DFT results

We ran rev-vdW-DF2 on wurtzite-derived Zn2PN3 and found that its unit cell volume (Z = 4) is 253.9 Å³.
We ran r²SCAN on Au2 Cu1 Ge1 (P4/mmm, tetragonal) and found that its unit cell volume (Z = 1) is 64.96 Å³.
We ran r²SCAN on alpha-RuP4 (P21/c) and found that its unit cell volume is 155.0 Å³ and its number of formula units Z is 2.
We ran LDA on VWO5 (Amm2) and found that its unit cell volume (Z = 2) is 169.2 Å³.
When Fe4 Mn1 Ti1 (F-43m, cubic) is calculated with r²SCAN, the unit cell volume is 309.1 Å³, the number of formula units Z is 4 and the volume per atom is 12.88 Å³.
We ran GGA-PBE on Hf2 Nb3 Si8 Ti3 (Pmm2, orthorhombic) and found that its unit cell volume (Z = 1) is 254.7 Å³.
When Ca1 La1 O6 Ta1 Zn1 (Cm, monoclinic) is calculated with r²SCAN, the unit cell volume (Z = 2) is 249.2 Å³ and the volume per atom is 12.46 Å³.
We ran rev-vdW-DF2 on H8 N2 S2 Sn4 (C2/c, monoclinic) and found that its unit cell volume (Z = 4) is 1092 Å³.
We ran HSE on Bi2 S2 Se1 (Immm, orthorhombic) and found that its unit cell volume (10 atoms) is 300.1 Å³.
When Au1 Bi1 In2 Sn1 (P3m1, trigonal) is calculated with HISS, the unit cell volume is 135.4 Å³ and the number of atoms in the cell is 5.
When C15 SrIr2 is calculated with GGA-PBE, the unit cell volume is 464.5 Å³ and the number of atoms in the cell is 24.
When Al2 In2 N3 Sb1 (P3m1, trigonal) is calculated with r²SCAN+D3(BJ), the unit cell volume (8 atoms) is 130.9 Å³.